r2SCAN, with independent particles predicts that FeSb₂Sc₆ [P-62m, No. 189] has a 248 nm k value of the film of 2.00 and a real part of the film's complex refractive index at 248 nm of 1.96.
r2SCAN, with independent particles predicts that HfTiB4 [P6/mmm] has a 248 nm k value of the film of 1.80 and a real part of the film's complex refractive index at 248 nm of 2.34.